Simulation summary

r2SCAN meta-GGA gives MnCo$_2$As (I$\bar{4}$m2) an atomic volume of 12.8 Å3/atom.
MS-B86bl gives HfAuCu$_4$ (F$\bar{4}$3m) (pressure: 4 GPa) an atomic volume of 13.2 Å3/atom.
r²SCAN+rVV10 predicts that KInPu$_2$Cl$_8$ (P2/m) has an atomic volume of 27.7 Å3/atom.
r2SCAN meta-GGA gives ordered Fe$_3$Ga$_{0.5}$Al$_{0.5}$ (Cmmm) an atomic volume of 12.1 Å3/atom.